Crystal & Space group & Method & Result \\
\hline
PdWO$_{4}$ & C2/c, No. 15 & r2SCAN+U & cell volume V (Z = 4) 395.0 Å³ \\
Cs$_{6}$OCl$_{4}$ & R$\bar{3}$c, No. 167 & DFT-PBEsol & cell volume V (hexagonal axes, Z = 6) 2465 Å³ \\
AlRhCu$_{2}$Ni$_{2}$ & Imm2, No. 44 & DFT-r2SCAN & cell volume V (Z = 2) 144.0 Å³; volume per atom 12.00 Å³ \\
SnGeO4 & Cmmm & DFT-PBEsol & cell volume V 129.5 Å³; number of atoms in the cell 12 \\